## O3V2 (#61)
r2SCAN+U results
crystallographic density D_x: 4.98 g/cm³
energy above the lowest-energy combination of other phases: 25 meV per atom
experiment: O3V2 (corundum type, R-3c): density = 4.95 g/cm³

## cubic BAs (F-43m), +1% uniaxial strain along [001]
r2SCAN results
crystallographic density D_x: 5.160 g/cm³
mean distance to the closest neighbouring atom: 2.077 angstrom
min. B–1NN distance: 2.077 angstrom
longest center-to-vertex distance in the B coordination polyhedron: 2.077 angstrom
average transverse strain: -0.183 %
experiment: unstrained BAs (F-43m): density = 5.22 g/cm³

## a-SiO2-Al2O3-P2O5 (molar ratio 78:17.1:4.9)
r2SCAN+rVV10 results
remark: a learned potential made the glass
dens.: 2.454 g/cm³
Young's modulus: 75.599 GPa
cation coordination number (mean): 4.040
bond length (mean): 1.651 angstrom
energy of formation: -2.956 eV/atom

## Te7S2 (C2)
r2SCAN+rVV10 results
crystallographic density D_x: 5.43 g/cm³
energy above the lowest-energy combination of other phases: 42 meV per atom
cohesive energy per atom: 2.59 eV/atom

## HoMgIn (P-62m)
r2SCAN results
crystallographic density D_x: 6.75 g/cm³
energy above the lowest-energy combination of other phases: -96 meV per atom
DOS(E_F): 0.13 per eV per atom

## Hf3C2Sb (P63/mmc)
r2SCAN results
crystallographic density D_x: 12.04 g/cm³
energy above the lowest-energy combination of other phases: 4 meV per atom
cohesive energy per atom: 7.07 eV/atom
DOS(E_F): 0.32 per eV per atom

## C4Hf2NbW (#194)
r2SCAN results
crystallographic density D_x: 12.31 g/cm³
energy above the lowest-energy combination of other phases: 27 meV per atom
cohesive energy per atom: 7.93 eV/atom
DOS(E_F): 0.25 per eV per atom

## N2Nb5 (#2)
r2SCAN results
crystallographic density D_x: 8.21 g/cm³
energy above the lowest-energy combination of other phases: 22 meV per atom
cohesive energy per atom: 6.84 eV/atom
DOS(E_F): 0.46 per eV per atom

## MnNbO8Sn2 (#65)
r2SCAN+U results
crystallographic density D_x: 6.13 g/cm³
formation enthalpy with spin-orbit coupling: -2.235 eV/atom

## CaNa2O2 (#164)
r2SCAN results
crystallographic density D_x: 2.89 g/cm³
energy above the lowest-energy combination of other phases: 61 meV per atom
cohesive energy per atom: 4.02 eV/atom

## As3Ga4Sb (#160)
r2SCAN results
crystallographic density D_x: 5.353 g/cm³
mean distance to the closest neighbouring atom: 2.474 angstrom
unit-cell edge length a: 4.092 angstrom
cell length c: 40.14 angstrom
average distance from the Ga site to its 4 nearest neighbors: 2.508 angstrom

## AgAlGaPd5 (#107)
r2SCAN results
crystallographic density D_x: 10.29 g/cm³
mean distance to the closest neighbouring atom: 2.636 angstrom
unit-cell edge length a: 4.144 angstrom
cell length c: 13.85 angstrom
average distance from the Ag site to its 12 nearest neighbors: 2.868 angstrom

## a-Al0.55Si0.45O0.99N0.49
a learned potential results
dens.: 2.810 g/cm³
atom density: 83.633 atoms/nm³
mean coordination number (CN) of cations: 4.151

## a-ZrO2-HfO2-Ta2O5 (molar ratio 80.6:14.7:4.7)
r2SCAN+rVV10 results
remark: a learned potential made the glass
dens.: 6.374 g/cm³
Young's modulus: 142 GPa
cation coordination number (mean): 6.50
bond length (mean): 2.120 angstrom
energy of formation: -3.61 eV/atom

## AlGe2Mn2 (#65)
r2SCAN results
crystallographic density D_x: 5.54 g/cm³
energy above the lowest-energy combination of other phases: 57 meV per atom
DOS(E_F): 0.35 per eV per atom

## Fe2CoGe (F-43m)
r2SCAN results
crystallographic density D_x: 8.76 g/cm³
cohesive energy per atom: 4.58 eV/atom
DOS(E_F): 0.674 per eV per atom

## a-S76Sb19Se5
r2SCAN+rVV10 results
dens.: 3.114 g/cm³
bond length (mean): 2.318 angstrom

## RuIrSn6 (I4122)
r2SCAN results
crystallographic density D_x: 9.51 g/cm³
energy above the lowest-energy combination of other phases: 71 meV per atom
cohesive energy per atom: 4.24 eV/atom
DOS(E_F): 0.42 per eV per atom

## LiO4V2 spinel
r2SCAN+U results
crystallographic density D_x: 4.11 g/cm³
energy above the lowest-energy combination of other phases: 25 meV per atom
DOS(E_F): 0.07 per eV per atom

## In5Y (#65)
r2SCAN results
crystallographic density D_x: 7.29 g/cm³
energy above the lowest-energy combination of other phases: 77 meV per atom
DOS(E_F): 0.48 per eV per atom

## AlCo3Fe2 (#164)
r2SCAN results
crystallographic density D_x: 7.66 g/cm³
energy above the lowest-energy combination of other phases: -2 meV per atom
cohesive energy per atom: 4.86 eV/atom
DOS(E_F): 0.15 per eV per atom

## a-Ta2O5-Ga2O3-HfO2 (molar ratio 64.9:15.3:19.8)
r2SCAN+rVV10 results
remark: a learned potential made the glass
dens.: 7.374 g/cm³
Young's modulus: 93.555 GPa
cation coordination number (mean): 5.571
bond length (mean): 1.975 angstrom
energy of formation: -2.951 eV/atom

## H2O5V2 (#12)
r2SCAN+rVV10 results
crystallographic density D_x: 3.62 g/cm³
energy above the lowest-energy combination of other phases: 50 meV per atom
cohesive energy per atom: 5.29 eV/atom

## a-Si0.92B0.08O0.15N1.21
r2SCAN+rVV10 results
remark: a learned potential made the glass
dens.: 2.970 g/cm³
Young's modulus: 236.902 GPa
cation coordination number (mean): 3.976
bond length (mean): 1.717 angstrom
energy of formation: -1.227 eV/atom